First-principles data

PET-OMAD-S (machine-learned potential) gives Cu3AsS4 (space group #6) a unit-cell volume of 144.3 Å³, a number of formula units Z of 1 and a volume per atom of 18.03 Å³. r2SCAN gives Sr2Si3 (space group #63) a unit-cell volume (20 atoms) of 492.4 Å³. PBEsol predicts that cubic KTO has a unit-cell volume of 63.40 Å³ and a number of formula units Z of 1. r2SCAN predicts that AlGa3P3N (space group #160) has a unit-cell volume (hexagonal axes) of 425.1 Å³ and a number of formula units Z of 3. PBEsol gives AlBP2 (space group #156) a unit-cell volume of 63.03 Å³ and a number of atoms in the cell of 4. PBE gives HfMgLi2O4 (space group #119) a unit-cell volume of 162.1 Å³ and a number of formula units Z of 2. r2SCAN gives SnIn4Co2Zr4 (space group #10) a unit-cell volume of 223.4 Å³ and a number of formula units Z of 1. r2SCAN+U predicts that Mo2CrRbO8 (space group #164) has a unit-cell volume (12 atoms) of 206.9 Å³.